Computed values

La2MgNi4Si3 (P-4m2) by r²SCAN -> average volume per atom 16.7 Å³/atom
LaCuPdSi2 (I4/mmm), random solid solution by r²SCAN -> avg. NN spacing (Cu–Si) 2.45 Å, avg. NN spacing (Pd–Si) 2.48 Å
monoclinic CsLiCl2F8 (C2/m) by r²SCAN -> formation energy relative to the convex hull 44 meV per atom, cohesive energy E_c 2.48 eV/atom, density 3.06 g/cc
CdS (R3m) by r2SCAN+rVV10 shifted to the HSE06 gap -> theoretical blueshift of the absorption onset from the bandgap 0.02 eV, optical absorption edge at 10 μm⁻¹ (direct transitions only) 3.42 eV, α at 589 nm (direct transitions only) 0.00 per μm, ideal solar cell efficiency η (thickness L = 0.5 μm, direct absorption) 18.4 %